| crystal | symmetry | functional | remark | total magnetic moment [μB/formula unit] |
|---|---|---|---|---|
| hafnium vanadate | Pa-3, cubic | r2SCAN+U | - | 0.00 |
| Tm2CdIn5 | Pbam, orthorhombic | DFT (r2SCAN) | 4f moments left out | 0.00 |
| FeNi | R-3m, rhombohedral | AM05 | - | 3.10 |
| Ag3AsI6 | R3, rhombohedral | r2SCAN+rVV10 | - | 0.00 |
| ScMgB | P-3m1, trigonal | r2SCAN+rVV10 | - | 0.00 |
| Hf4Zr3N | P63/m, hexagonal | DFT (r2SCAN) | - | 0.00 |
| RaCe2S3 | P-3m1, trigonal | r2SCAN+rVV10 | - | 0.00 |
| RuCoNi2Al4 | R-3m, rhombohedral | DFT-PBE | another spin order may be lower | 1.22 |
| La4Mg3Ag | P4/mmm, tetragonal | DFT (r2SCAN) | - | 0.05 |
| YMgSi | P-62m | DFT (r2SCAN) | - | 0.88 |
| indium monochloride | Cmcm, orthorhombic | vdW-DF-cx | - | 0.00 |
| Ag16Cu8OsO4(PO4)7 | P1, triclinic | DFT (r2SCAN) | the magnetic order is undecided | 1.00 |
| TiPtAl | P63/mmc, hexagonal | DFT-PBEsol | - | 0.00 |
| La3FeNiAu2 | Cm, monoclinic | hybrid DFT (HSE06) | not the ground state | 2.81 |
| 2H-LiTaSe2 | P63/mmc, hexagonal | hybrid DFT (HSE06) | - | 0.00 |
| Eu3Cu4Ga7 | C2/m | PBE+U | another spin order may be lower | 21.39 |